Calculated properties

KInSe<sub>2</sub> [C2/c]
functional: revPBE
conventional cell volume (64 atoms): 2270 Å³
volume per atom: 35.47 Å³

Zr<sub>2</sub>MnCu [Immm]
functional: PBEsol
conventional cell volume (Z = 8): 515.1 Å³
volume per atom: 16.10 Å³

Sc<sub>2</sub>C [Fd-3m]
functional: r2SCAN
conventional cell volume (Z = 16): 848.2 Å³

Tb<sub>2</sub>NiCd<sub>8</sub> [P4/mmm]
functional: PBE
conventional cell volume (Z = 1): 255.1 Å³
volume per atom: 23.19 Å³

CrAs [F-43m]
functional: r2SCAN+rVV10
conventional cell volume (Z = 4): 177.4 Å³
volume per atom: 22.18 Å³

ZrCo3B2 [P6/mmm]
functional: MACE-MPA-0 (machine-learned potential)
conventional cell volume: 61.70 Å³
number of formula units Z: 1

Be<sub>2</sub>TeSe [I-42d]
functional: r2SCAN+rVV10
conventional cell volume (16 atoms): 313.8 Å³
volume per atom: 19.61 Å³

Li<sub>5</sub>V<sub>4</sub>O<sub>8</sub> [F-43m]
functional: SevenNet-l3i5 (machine-learned potential)
remark: not the ground state
conventional cell volume (Z = 4): 630.3 Å³
volume per atom: 9.270 Å³

monoclinic BaBiO<sub>3</sub> [C2/m]
functional: optB88-vdW
conventional cell volume: 348.2 Å³
number of formula units Z: 4

Sn<sub>2</sub>Si<sub>5</sub> [Imma]
functional: PET-OMat-S (machine-learned potential)
conventional cell volume (Z = 4): 665.0 Å³

La6C2InSb [Fm-3m]
functional: HSE06
conventional cell volume (Z = 4): 1135 Å³
volume per atom: 28.37 Å³

KH<sub>2</sub>S<sub>4</sub> [P1]
functional: r2SCAN+rVV10
conventional cell volume: 295.3 Å³
number of formula units Z: 2
volume per atom: 21.09 Å³

rutile-type RhO<sub>2</sub>
functional: MACE-MPA-0 (machine-learned potential)
conventional cell volume (6 atoms): 65.55 Å³

BaSb<sub>2</sub>O<sub>6</sub> [P-31m]
functional: MACE-MPA-0 (machine-learned potential)
conventional cell volume: 148.0 Å³
number of atoms in the cell: 9

B2Al4AsSb5 [P3m1]
functional: HSE06
conventional cell volume (Z = 1): 292.5 Å³

Cs<sub>2</sub>NiGe<sub>2</sub>O<sub>6</sub> [C222<sub>1</sub>]
functional: PBE+U
conventional cell volume: 802.1 Å³
number of atoms in the cell: 44

Zr<sub>2</sub>RuZn<sub>2</sub> [I4/mmm]
functional: BEEF-vdW
conventional cell volume: 179.4 Å³
number of formula units Z: 2
volume per atom: 17.94 Å³

V<sub>6</sub>WO<sub>12</sub> [R-3]
functional: r2SCAN
conventional cell volume (hexagonal axes, Z = 3): 574.6 Å³

Ga<sub>2</sub>AlAs<sub>3</sub> [Cmc2<sub>1</sub>]
functional: PBEsol
conventional cell volume: 545.2 Å³
number of formula units Z: 4

ilmenite-type MgSnO<sub>3</sub> [R-3]
functional: r2SCAN
conventional cell volume (hexagonal axes, Z = 6): 338.7 Å³

NbIr<sub>2</sub>Al<sub>6</sub> [Fmmm]
functional: MACE-MPA-0 (machine-learned potential)
conventional cell volume (36 atoms): 528.2 Å³
volume per atom: 14.67 Å³

Cs6CmS4 [P63mc]
functional: r2SCAN+rVV10
conventional cell volume: 896.9 Å³
number of atoms in the cell: 22
volume per atom: 40.77 Å³

Sr<sub>2</sub>Ag<sub>3</sub>GaAl<sub>4</sub> [P-4m2]
functional: r2SCAN
conventional cell volume (10 atoms): 217.6 Å³

La<sub>2</sub>NiTe<sub>6</sub> [Amm2]
functional: r2SCAN
conventional cell volume: 538.7 Å³
number of atoms in the cell: 18
volume per atom: 29.93 Å³